## Be3As2Se2 (I41/amd)
r2SCAN results
magnetic moment per atom: 0.00 μB per atom

## Li2SeBr6 (P-31m)
r2SCAN+rVV10 shifted to the HSE06 gap results
n∞: 2.45
clamped-ion dielectric permittivity ε(∞): 6.02
index of refraction at 589 nm: 2.76
static electronic birefringence: 0.075
589 nm birefringence: 0.119
Abbe number: 5.0

## SrAgGeNbO6 (R3)
r2SCAN results
volume: 11.6 Å³/atom

## La27As26I (Pm-3m)
r2SCAN+rVV10 results
ρ: 6.88 g/cc
energy relative to competing phases: 367 meV per atom
cohesion energy: 5.07 eV atom⁻¹
electronic density of states at the Fermi level N(EF): 0.28 per eV per atom

## Mo3TlFr2F12 (R-3m)
r2SCAN+U results
effective mass of electrons: 1.40 m_0

## Al2Ga12Mg5 (C2/m)
r2SCAN results
per-atom electron population of the occupied Ga(4s) states: 1.2
centre of gravity of the occupied Ga 4s states with respect to the Fermi energy: -6.26 eV
per-atom electron population of the occupied Ga(4p) states: 2.4
centre of gravity of the occupied Ga 4p states with respect to the Fermi energy: -3.77 eV
per-atom electron population of the occupied Al(3p) states: 1.9
centre of gravity of the occupied Al 3p states with respect to the Fermi energy: -4.51 eV

## SnAu (Pnma)
r2SCAN results
remark: metallic, and in good metals electrons carry most of the heat
κel at 300 K from the Wiedemann–Franz relation: 48 W/mK
B/G ratio: 3.85
speed of sound (longitudinal): 3.00 km/s
transverse sound velocity: 1.32 km/s
average sound speed v_avg: 1.49 km/s
Debye temp.: 158 K
κL,min: 0.40 W/mK

## ZnIr3Sr3 (Cmcm), 193Ir nuclear gamma resonance (NGR) spectrum
r2SCAN results
mean isomer shift δ with respect to metallic iridium: 1.85 mm/s

## CsBe2F5 (P4132)
r2SCAN results
energy above hull (E_hull): 0.0 meV per atom
cohesion energy: 5.03 eV atom⁻¹
ρ: 3.32 g/cc

## CdMgSn4Pb2Te8 (Fmmm)
PET-MAD-S 1.6 (machine-learned potential) results
ΔEf: -0.44 eV atom⁻¹

## ZnMg2F6 (Pnnm)
r2SCAN results
elastic constant C44: 47.8 GPa
elastic constant C55: 36.3 GPa
elastic constant C66: 39.3 GPa

## BiCuMg (P63mc)
r2SCAN results
per-atom electron population of the occupied Cu(3d) states: 9.8
centre of gravity of the occupied Cu 3d states with respect to the Fermi energy: -3.64 eV
per-atom electron population of the occupied Bi(6s) states: 1.8
centre of gravity of the occupied Bi 6s states with respect to the Fermi energy: -11.73 eV
per-atom electron population of the occupied Bi(6p) states: 4.4
centre of gravity of the occupied Bi 6p states with respect to the Fermi energy: -3.47 eV

## Y3Te2S (P-3m1), (10-12) surface
r2SCAN+rVV10 results
electron work function: 2.96 eV

## AuFeSc2C (P4/mmm), at a pressure of 4 GPa
PET-OMat-S (machine-learned potential) results
lowest ω_opt(Γ) (< 0 if imaginary): 71.93 cm^-1

## Na3VO4·3H2O (R3), evaluated at temperature T = 300 K
r2SCAN results
size of cubic forces relative to harmonic forces in per cent for classical thermal motion: 20
percentage contribution of four-phonon processes to the scattering of heat-carrying phonons: 14
coherence contribution to lattice thermal conductivity in percent: 32

## SrAgO2 (Cmmm)
PBEsol results
D(E) averaged from about 0.2 eV below to about 0.2 eV above EF: 0.177 states/eV per atom

## ZnCdSeS (P3m1)
r2SCAN results
maximum polar LO phonon wavenumber: 330 cm^-1

## TaCrAlC (P63mc), (10-10) surface, 5.1 Å film
r2SCAN+SOC results
D(E) averaged from about 0.2 eV below to about 0.2 eV above EF: 0.429 states/eV per atom
maximum site-projected spin moment: 3.046 μ_B
maximum magnitude of the site-projected orbital moment: 0.033 μ_B

## C8H10Br2N6Zn (P-1)
r2SCAN+rVV10 results
splitting of the top two valence bands: 0.01 eV

## ZnPb2MgSe4 (P-42m), lattice fixed to that of MgCd2ZnSe4
r2SCAN results
lowest ω_opt(Γ) (< 0 if imaginary): -48.33 cm^-1

## pyrite-type GeN2 (Pa-3)
HSE06+BSE results
binding energy Eb of the lowest-energy direct exciton: 0.274 eV
n_BSE(589 nm): 2.576

## Mn3Ta2Zr2 (P6/mmm)
r2SCAN results
largest atomic magnetic moment: 3.20 μ_B
saturation magnetization: 0.23 T
magnitude of the spin polarisation P at the Fermi energy: 12 %
E(lowest non-FM order) − E(FM): -180 meV per magnetic atom

## K3Y2USe6 (C2/m)
r2SCAN+rVV10 results
ΔEf: -1.91 eV atom⁻¹

## IrPbCl6 (P-1)
r2SCAN+rVV10 results
mean Bader charge on lead atoms: 1.36 e
mean Bader charge on iridium atoms: 1.23 e
mean Bader charge on chlorine atoms: -0.43 e

## InF3 (R-3c), conduction electrons
HSE06+SOC results
S at carrier concentration 1e+18 cm⁻³ and T = 300 K: -403 uV/K
S at carrier concentration 1e+19 cm⁻³ and T = 300 K: -212 uV/K
S at carrier concentration 1e+20 cm⁻³ and T = 300 K: -68 uV/K

## Ca2Ni2Si (C2/c)
r2SCAN results
Ca 3d projected DOS at the Fermi level (states/eV per Ca atom): 0.31
Ni 3d projected DOS at the Fermi level (states/eV per Ni atom): 0.41
Si 3p projected DOS at the Fermi level (states/eV per Si atom): 0.62

## KMnSnCl5 (C2/c)
r2SCAN+U+rVV10 results
energy offset ΔE to the next same-spin valence band: 0.42 eV

## Ta2La3N5S2 (I4/mmm)
r2SCAN results
magnitude of the S quadrupole coupling constant: 3.52 MHz
frequency of the uppermost S NQR line: 1.76 MHz

## Al5Bi3O12 (Ia-3d), H_i defect, in the growth regime where the defect forms most readily
r2SCAN with HSE06 band edges results
formation energy (charge +1, Fermi level at VBM): -1.09 eV
formation energy (charge -1, Fermi level at VBM): 4.66 eV

## amorphous Ni55Ta20Si15Al10
r2SCAN results
remark: a learned potential made the glass
mass density: 9.948 g/cc
energy of formation: -0.350 eV atom⁻¹

## Mo3ZrB2C2 (Amm2)
r2SCAN results
imaginary part of the interband dielectric function at 3 eV: 17
imaginary part of the interband dielectric function at 5 eV: 13

## Heusler MnFe2Si
r2SCAN results
one-dimensional rms displacement of Fe atoms at 298 K: 0.058 Å
one-dimensional rms displacement of Mn atoms at 298 K: 0.056 Å
one-dimensional rms displacement of Si atoms at 298 K: 0.062 Å